Compound  Symmetry  Functional  Result
GeSSe  P2/m, No. 10  PBE+D3(BJ)  cell volume (6 atoms) 125.3 Å³
Si₆C₃Sn₂Ge  Fmm2, No. 42  DFT (LDA)  unit cell volume 823.7 Å³; number of formula units Z 4
LaIrSi2  Cmcm  r2SCAN+rVV10  unit cell volume 308.8 Å³; number of atoms in the cell 16
Mo₂W₂S₅Se₃  Cm, No. 8  rev-vdW-DF2  unit-cell volume 454.0 Å³; number of formula units Z 2
LaNi4In6  I-42m  DFT-r2SCAN  cell volume V 430.5 Å³; number of atoms in the cell 22; volume per atom 19.57 Å³
RhAsSe  Pna2₁, No. 33  r2SCAN+rVV10  unit cell volume 421.7 Å³; number of formula units Z 8; volume per atom 17.57 Å³
WZn₃PrN₅  P1, No. 1  DFT-r2SCAN  cell volume V 277.4 Å³; number of formula units Z 2
NbDyO₄  I4₁/a, No. 88  DFT-r2SCAN  unit cell volume 295.9 Å³; number of formula units Z 4